| Compound | Symmetry | Method | Result |
|---|---|---|---|
| CsFe(SO₄)₂ | P3̄m1 | r2SCAN+U | volume of the unit cell (12 atoms) 196.3 Å³ |
| B2 YMg | Pm3̄m | r2SCAN+rVV10 | volume of the unit cell 55.04 Å³; number of atoms in the cell 2; volume per atom 27.52 Å³ |
| Ga₃B₅N₆As₂ | Pmm2 | r2SCAN+D3(BJ) | volume of the unit cell (Z = 1) 217.1 Å³; volume per atom 13.57 Å³ |
| BAlSbAs | P1 | DFT-PBEsol | volume of the unit cell (Z = 4) 327.7 Å³ |